First-principles data

r²SCAN+rVV10 gives KGaAl2SnP4 [P3m1] a lattice thermal conductivity along the most conductive direction at 300 K (BTE, r2SCAN) of 13.40 W m⁻¹ K⁻¹.
r²SCAN+rVV10 predicts that BiSbSe3S [No. 8] (temperature: 300) has a lattice thermal conductivity along the most conductive direction at 300 K (BTE, r2SCAN) of 2.31 W m⁻¹ K⁻¹, an isotropic average of the lattice thermal conductivity tensor at 300 K without isotopic disorder (phonon Boltzmann equation, r2SCAN meta-GGA) of 1.17 W m⁻¹ K⁻¹, a four-phonon scattering fraction for heat-carrying modes at 300 K from the Boltzmann transport equation with r2SCAN of 12.5 %, a phonon MFP at 50% of cumulative κL at 300 K from the Boltzmann transport equation with r2SCAN of 12.4 nm, a r2SCAN phonon thermal conductivity in the a direction at 300 K from Boltzmann transport theory of 0.85 W m⁻¹ K⁻¹ and a lattice thermal conductivity along the b axis at 300 K (BTE, r2SCAN) of 2.31 W m⁻¹ K⁻¹.
r2SCAN predicts that Zn3LaSrNaO6 [No. 19] (temperature: 300) has a lattice thermal conductivity along the most conductive direction at 300 K (BTE, r2SCAN) of 2.74 W m⁻¹ K⁻¹, an isotropic average of the lattice thermal conductivity tensor at 300 K without isotopic disorder (phonon Boltzmann equation, r2SCAN meta-GGA) of 2.45 W m⁻¹ K⁻¹, a four-phonon scattering fraction for heat-carrying modes at 300 K from the Boltzmann transport equation with r2SCAN of 7.5 %, a phonon MFP at 50% of cumulative κL at 300 K from the Boltzmann transport equation with r2SCAN of 22.2 nm, a r2SCAN phonon thermal conductivity in the a direction at 300 K from Boltzmann transport theory of 2.74 W m⁻¹ K⁻¹ and a lattice thermal conductivity along the b axis at 300 K (BTE, r2SCAN) of 2.59 W m⁻¹ K⁻¹.
r²SCAN+rVV10 predicts that MgCdSn2P4 [I-4] has a lattice thermal conductivity along the most conductive direction at 300 K (BTE, r2SCAN) of 14.57 W m⁻¹ K⁻¹.